First-principles data

[r²SCAN] NbAu in P4/nmm: mean atomic volume = 17.8 Å³ per atom
[r2SCAN+U] YTi(PO4)2 in C2, no. 5: mean atomic volume = 12.0 Å³ per atom
[r2SCAN+rVV10] Sr3BiSe4 in I4/mmm, no. 139: mean atomic volume = 30.0 Å³ per atom
[HSE06] Mn3Co2IrSi6 in C2/m, no. 12: mean atomic volume = 10.7 Å³ per atom
[LDA] AZTS in I-42m, no. 121: mean atomic volume = 21.5 Å³ per atom
[r²SCAN] YNi2P2 in P4/nmm, no. 129: mean atomic volume = 14.2 Å³ per atom
[r²SCAN] HfZrAg2 in P4mm: mean atomic volume = 19.6 Å³ per atom
[r²SCAN] LaPt5Al2 in I4/mmm, no. 139: mean atomic volume = 16.6 Å³ per atom